{"formula": "La2MoSbTe2", "sg": "P-4m2", "xc": "MACE-MPA-0 (machine-learned potential)", "unit-cell volume (Z = 1) [Å³]": 180.9}
{"formula": "Mo2Pt2Se7Te", "sg": "P3m1", "xc": "GFN1-xTB (tight binding)", "unit-cell volume [Å³]": 229.4, "number of formula units Z": 1}
{"formula": "LaRhSb", "sg": "Pnma, orthorhombic", "xc": "PBE", "unit-cell volume [Å³]": 284.0, "number of formula units Z": 4}
{"formula": "Ti3W3Ge2Si", "sg": "P-62m", "xc": "PBEsol", "unit-cell volume [Å³]": 136.4, "number of formula units Z": 1}
{"formula": "Fr2CuCl5", "sg": "P4/mmm, tetragonal", "xc": "HSE06", "unit-cell volume (Z = 1) [Å³]": 284.8}
{"formula": "NbGa", "sg": "Cmcm", "xc": "HSE06", "unit-cell volume (8 atoms) [Å³]": 131.2}
{"formula": "YAu", "sg": "Cmcm", "xc": "HSE06", "unit-cell volume (Z = 4) [Å³]": 191.7, "volume per atom [Å³]": 23.97}
{"formula": "NbSb4", "sg": "C2/c", "xc": "r2SCAN", "unit-cell volume (Z = 4) [Å³]": 566.0}